DFT results

Within DFT (PBE), AlCrSbO6 (P-31c) is found to have a volume of the conventional unit cell of 181.8 Å³, a number of atoms in the cell of 18 and a volume per atom of 10.10 Å³.
Cl2CsK (C2/m) was studied in PET-OMat-S+D3(BJ) (machine-learned potential), where its volume of the conventional unit cell equals 252.4 Å³ and its number of formula units Z equals 2.